Simulation summary

HSE06 predicts that the H–La complex (Hᵢ–La_Al) in sapphire (Al₂O₃) (remark: shallow levels aren't counted) has a most negative thermodynamically stable charge state of -1 e.
HSE06 gives Al on Hf's site next to La on Hf's site in HfZrO4 (Pc) (an ordered alloy) a metastable (-1/-2) double acceptor level above the valence band of 1.31 eV and a metastable (-1/-2) double acceptor level below the conduction band of 4.27 eV.